First-principles data

Cs2LiCr(CN)6 [No. 14] | DFT (r2SCAN) | electrons per atom (filled shells, Cs 5p): 6.0 | band centre from the valence band top (filled shells, Cs 5p): -6.58 eV | electrons per atom (filled shells, Cr 3d): 4.6 | band centre from the valence band top (filled shells, Cr 3d): -1.58 eV | electrons per atom (filled shells, C 2p): 2.5 | band centre from the valence band top (filled shells, C 2p): -2.62 eV
LaRhSi2 [No. 166] | DFT (r2SCAN) | electrons per atom (filled shells, La 5d): 2.2 | band centre from the Fermi level (filled shells, La 5d): -2.32 eV | electrons per atom (filled shells, La 4f): 0.2 | band centre from the Fermi level (filled shells, La 4f): -1.74 eV | electrons per atom (filled shells, Rh 4d): 8.4 | band centre from the Fermi level (filled shells, Rh 4d): -3.15 eV
Ti10Ge6C [No. 162] | DFT (r2SCAN) | electrons per atom (filled shells, C 2p): 3.4 | band centre from the Fermi level (filled shells, C 2p): -3.35 eV
BaNiIrGe2 [I-4m2] | DFT (r2SCAN) | electrons per atom (filled shells, Ge 4s): 1.6 | band centre from the Fermi level (filled shells, Ge 4s): -9.08 eV | electrons per atom (filled shells, Ge 4p): 3.2 | band centre from the Fermi level (filled shells, Ge 4p): -3.45 eV
Ba2Cd(HPO4)2(H2PO4)2 [No. 14] | DFT (r2SCAN) | electrons per atom (filled shells, P 3p): 1.1 | band centre from the valence band top (filled shells, P 3p): -5.03 eV | electrons per atom (filled shells, O 2p): 5.1 | band centre from the valence band top (filled shells, O 2p): -2.79 eV
Sc5Sb3 [Pnma] | DFT (r2SCAN) | electrons per atom (filled shells, Sc 3d): 1.9 | band centre from the Fermi level (filled shells, Sc 3d): -1.70 eV | electrons per atom (filled shells, Sb 5s): 1.6 | band centre from the Fermi level (filled shells, Sb 5s): -10.08 eV | electrons per atom (filled shells, Sb 5p): 4.0 | band centre from the Fermi level (filled shells, Sb 5p): -3.33 eV
Na2CuMnI6 [R3] | r2SCAN+U+rVV10 | electrons per atom (filled shells, Cu 3d): 9.7 | band centre from the Fermi level (filled shells, Cu 3d): -1.48 eV | electrons per atom (filled shells, Mn 3d): 5.3 | band centre from the Fermi level (filled shells, Mn 3d): -4.02 eV | electrons per atom (filled shells, I 5p): 5.5 | band centre from the Fermi level (filled shells, I 5p): -1.74 eV
Ca10Bi3Sb3 [No. 189] | r2SCAN+rVV10 | electrons per atom (filled shells, Sb 5p): 4.9 | band centre from the Fermi level (filled shells, Sb 5p): -2.76 eV